Calculated properties

* HfO2 with an O vacancy on a threefold site next to Sn and Nb (Δμ(O) = −2 eV): VASP (PBEsol, Makov-Payne) effective correlation energy U -0.190 eV, E_b -0.154 eV